First-principles data

formula & symmetry & theory & E_form [eV/atom] \\
\hline
BaCuAlAs2 & I-4m2 & r2SCAN & -0.82 \\